Calculated properties

- NaHfI5 [Pnna]: r²SCAN unit cell volume 1139 Å³, number of atoms in the cell 28
- CoCu12 [Im-3]: GGA-PBEsol conventional cell volume (26 atoms) 301.9 Å³, volume per atom 11.61 Å³
- Ta2Re2STe7 [P3m1]: rVV10 conventional cell volume 317.0 Å³, number of formula units Z 1
- Zr2Ir [I4/mcm]: PET-MAD-S 1.6 (machine-learned potential) unit cell volume (12 atoms) 244.1 Å³
- Na2ZnSi2O6 [Fdd2]: r²SCAN unit-cell volume 1125 Å³, number of atoms in the cell 88
- SrAg2GaGe [Imm2]: r²SCAN unit cell volume (10 atoms) 217.9 Å³
- TlBa2TaO6 [Fm-3m]: r²SCAN unit cell volume 600.0 Å³, number of atoms in the cell 40
- RbNaMn2P2 [P4/nmm]: r2SCAN+rVV10 unit cell volume 255.0 Å³, number of formula units Z 2, volume per atom 21.25 Å³
- Pb5STe4 [C2/m]: GGA-PBEsol unit cell volume 634.1 Å³, number of formula units Z 2
- Sc3Zr3Ru3CuPt2 [Imm2]: r²SCAN unit cell volume (Z = 2) 414.9 Å³
- NaGeH3 [R3m]: r²SCAN unit cell volume (hexagonal axes) 254.5 Å³, number of atoms in the cell 15
- Cs2RbGaF6 [Fm-3m]: PET-OMAD-S (machine-learned potential) unit cell volume (40 atoms) 760.3 Å³, volume per atom 19.01 Å³